Calculated properties

Formula & Space group & Theory & Result \\
\hline
MoTaNb$_2$W$_4$ & C2/m & r2SCAN & conventional cell volume 264.6 Å³; number of atoms in the cell 16 \\
Zn2Sn2P3As & C2 & HISS & conventional cell volume 367.9 Å³; number of atoms in the cell 16 \\
cubic SrF2 & Fm-3m & r2SCAN+rVV10 & conventional cell volume (Z = 4) 191.5 Å³ \\
Hf$_3$TiPd$_2$ & P4mm & mBEEF & conventional cell volume 108.2 Å³; number of formula units Z 1 \\
PbMgS$_2$ & R$\bar{3}$m & r2SCAN & conventional cell volume (hexagonal axes) 265.1 Å³; number of atoms in the cell 12 \\
Mg$_2$HgZnTe$_4$ & Pmm2 & r2SCAN+D3(BJ) & conventional cell volume 257.7 Å³; number of atoms in the cell 8 \\
AuCu$_2$PSe$_4$ & I$\bar{4}$2m & r2SCAN & conventional cell volume 345.6 Å³; number of atoms in the cell 16; volume per atom 21.60 Å³ \\
ordered SnS$_{0.25}$Se$_{0.25}$Te$_{0.5}$ & P2/m, No. 10 & PET-OMAD-S (machine-learned potential) & conventional cell volume 222.9 Å³; number of atoms in the cell 8 \\